| crystal | space group | functional | result | observed |
|---|---|---|---|---|
| rock-salt CaS | Fm-3m | r2SCANh | electronic part of the relative permittivity (ε_el) 4.41 | - |
| HfTe3O8 | Ia-3, cubic | HSE | electronic part of the relative permittivity (ε_el) 4.04; optical index n 2.01; birefringence Δn 0.000; normal-incidence reflectance below the band gap 0.113; high-frequency polarizability α_∞ 22.0 Å³ per formula unit | - |
| BaCrSeO6 | C2 | r2SCAN and HSE06 | electronic part of the relative permittivity (ε_el) 3.86; ionic dielectric constant 8.73; optical index n 1.96; birefringence Δn 0.315; normal-incidence reflectance below the band gap 0.106; high-frequency polarizability α_∞ 14.4 Å³ per formula unit | - |
| CsNdS2 | P63/mmc, hexagonal | HSE | electronic part of the relative permittivity (ε_el) 4.52; optical index n 2.13; birefringence Δn 0.138; normal-incidence reflectance below the band gap 0.130; high-frequency polarizability α_∞ 15.9 Å³ per formula unit | - |
| K2Co(SeO4)2·2H2O | P-1, triclinic | r2SCAN+U and HSE06 | electronic part of the relative permittivity (ε_el) 2.52; ionic dielectric constant 3.42; optical index n 1.59; birefringence Δn 0.095; normal-incidence reflectance below the band gap 0.051; high-frequency polarizability α_∞ 19.1 Å³ per formula unit | - |
| Sr2YGaS5 | Cmc21, orthorhombic | r²SCAN | electronic part of the relative permittivity (ε_el) 5.12; ionic dielectric constant 7.41; optical index n 2.26; birefringence Δn 0.089; normal-incidence reflectance below the band gap 0.150; high-frequency polarizability α_∞ 29.9 Å³ per formula unit | - |
| Sr3CoIrO6 | C2/c, monoclinic | r2SCAN+U and HSE06 | electronic part of the relative permittivity (ε_el) 4.40; ionic dielectric constant 8.12; optical index n 2.10; birefringence Δn 0.248; normal-incidence reflectance below the band gap 0.126; high-frequency polarizability α_∞ 18.9 Å³ per formula unit | - |
| CePO4 | P21/c | r2SCAN+U and HSE06 | electronic part of the relative permittivity (ε_el) 3.27; ionic dielectric constant 8.94; optical index n 1.81; birefringence Δn 0.050; normal-incidence reflectance below the band gap 0.083; high-frequency polarizability α_∞ 7.78 Å³ per formula unit | refractive index = 1.795 (monazite, at 589 nm) |
| Ba2TiOF6 | Cc, monoclinic | HSE | electronic part of the relative permittivity (ε_el) 2.63; optical index n 1.62; birefringence Δn 0.135; normal-incidence reflectance below the band gap 0.056; high-frequency polarizability α_∞ 12.9 Å³ per formula unit | - |
| KNbSi2O7 | P4bm, tetragonal | r²SCAN | electronic part of the relative permittivity (ε_el) 3.01; ionic dielectric constant 6.27; optical index n 1.73; birefringence Δn 0.008; normal-incidence reflectance below the band gap 0.072; high-frequency polarizability α_∞ 15.0 Å³ per formula unit | - |
| Cd2Sb2O7 | Fd-3m, cubic | HSE | electronic part of the relative permittivity (ε_el) 3.98; optical index n 2.00; birefringence Δn 0.000; normal-incidence reflectance below the band gap 0.110; high-frequency polarizability α_∞ 16.2 Å³ per formula unit | - |
| CoSnF4 | P-1, triclinic | r2SCAN+U and HSE06 | electronic part of the relative permittivity (ε_el) 3.05; ionic dielectric constant 17.3; optical index n 1.75; birefringence Δn 0.091; normal-incidence reflectance below the band gap 0.074; high-frequency polarizability α_∞ 8.03 Å³ per formula unit | - |
| Y4O4S3 | Amm2, orthorhombic | HSE | electronic part of the relative permittivity (ε_el) 5.17; optical index n 2.27; birefringence Δn 0.480; normal-incidence reflectance below the band gap 0.151; high-frequency polarizability α_∞ 25.8 Å³ per formula unit | - |
| BaBiRuO6 | P312, trigonal | HSE | electronic part of the relative permittivity (ε_el) 5.04; optical index n 2.24; birefringence Δn 0.608; normal-incidence reflectance below the band gap 0.147; high-frequency polarizability α_∞ 20.1 Å³ per formula unit | - |
| La2Hf2O7 | Cmc21, orthorhombic | HSE | electronic part of the relative permittivity (ε_el) 4.02; optical index n 2.01; birefringence Δn 0.045; normal-incidence reflectance below the band gap 0.112; high-frequency polarizability α_∞ 19.2 Å³ per formula unit | - |
| AlMo(BO3)2 | R-3 | HSE06, on the structure from r2SCAN+U | electronic part of the relative permittivity (ε_el) 3.54 | - |